First-principles data

YIn3Sc2P6 [P3m1] by LDA => cell volume V 235.8 Å³, number of formula units Z 1, volume per atom 19.65 Å³
ThN2 [Immm] by r2SCAN => unit cell volume (Z = 2) 88.08 Å³, volume per atom 14.68 Å³
Al12Co10CaLi6Na [P4mm] by r2SCAN => volume of the conventional unit cell 471.0 Å³, number of formula units Z 1
RuCr2 [Fd-3m] by r2SCAN => volume of the conventional unit cell 289.9 Å³, number of atoms in the cell 24
Sn3PbSe2S2 [Cmmm] by HISS+SOC => unit cell volume 418.5 Å³, number of formula units Z 2, volume per atom 26.16 Å³
ordered InP0.25As0.5Sb0.25 [Amm2] by LDA => unit cell volume 448.7 Å³, number of atoms in the cell 16
TiLi2Br6 [P-31m] by MACE-MPA-0+D3(BJ) (machine-learned potential) => conventional cell volume 226.2 Å³, number of formula units Z 1
TiLiNO [P-6m2] by MACE-MPA-0 (machine-learned potential) => unit cell volume (4 atoms) 41.34 Å³
NiYbSb half-Heusler by SevenNet-l3i5 (machine-learned potential) => cell volume 259.4 Å³, number of formula units Z 4
Rh6FeB3 [Cm] by r2SCAN => conventional cell volume (40 atoms) 456.4 Å³
Mg2CaNAs [P4/mmm] by PET-OMat-S+D3(BJ) (machine-learned potential) => volume of the conventional unit cell 83.66 Å³, number of formula units Z 1, volume per atom 16.73 Å³
Ru2YSrGe2 [P4mm] by PET-OMAD-S (machine-learned potential) => unit cell volume (6 atoms) 126.0 Å³, volume per atom 20.99 Å³
PdNiPt10 [P2/m] by EAM (force field) => unit cell volume (Z = 1) 180.7 Å³, volume per atom 15.05 Å³
V2RbCsN4 [F-43m] by r2SCAN => unit cell volume 569.5 Å³, number of formula units Z 4
SnCeMg [I4/mmm] by PET-OMat-S (machine-learned potential) => volume of the conventional unit cell 333.0 Å³, number of atoms in the cell 12
BaPtO3 [P6322] by r²SCAN+D3(BJ) => cell volume (Z = 2) 171.5 Å³